Within MACE-MPA-0 (machine-learned potential), Ga<sub>4</sub>GeSb<sub>2</sub>Te [#121] is found to have a cell volume of 457.7 Å³, a number of formula units Z of 2 and a volume per atom of 28.61 Å³.